At the r2SCAN+rVV10 level, trigonal NaIrSe2 in P-3m1 shows a magnetic moment per atom of 0.00 μB per atom.